Calculated properties

We ran HSE06 on K3YNp2Te6 (C2/m) and found that its theoretical least direct gap is 1.88 eV. When potassium tetracyanothallate(III) (KTl(CN)₄) (I4₁/a) is calculated with HSE06, the theoretical least direct gap is 7.27 eV, the theoretical band gap with spin-orbit coupling is 7.15 eV and the theoretical least direct gap with spin-orbit coupling is 7.28 eV. When BaSrHfZrO6 (F-43m) is calculated with HSE06, the theoretical least direct gap is 5.01 eV, the density is 6.82 g/cm³ and the energy above competing phases is 25 meV/atom. We ran PBE+D3 on orthorhombic holmium cobaltite (remark: 4f levels left out) and found that its theoretical least direct gap is 0.39 eV. When sodium thallium fluoride (NaTl₃F₆) (Fm3̄m) is calculated with HSE06, the theoretical least direct gap is 4.87 eV, the theoretical band gap with spin-orbit coupling is 4.80 eV and the theoretical least direct gap with spin-orbit coupling is 4.80 eV. When NiCaAs₂O₇ (P2₁/c) is calculated with HSE06, the theoretical least direct gap is 4.83 eV. We ran HSE06 on W₂Mn₂LaSr₃O₁₂ (P1) and found that its theoretical least direct gap is 1.34 eV. We ran HSE06 on barium yttrium chromium oxide (BaYCrO₄) (Pnma) and found that its theoretical least direct gap is 3.11 eV. When sodium rhenium chloride (NaReCl₆) (C2/m) is calculated with HSE06, the theoretical least direct gap is 1.09 eV. We ran HSE06 on SiH₂Se (Pnna) and found that its theoretical least direct gap is 3.95 eV and its theoretical band gap with spin-orbit coupling is 3.94 eV. When molybdenum oxytrifluoride (MoOF₃) (Cm) is calculated with r²SCAN+U+rVV10, the theoretical least direct gap is 1.45 eV. We ran HSE06 on bismuth palladium fluoride (Bi₂PdF₈) (C2/m) and found that its theoretical least direct gap is 3.83 eV.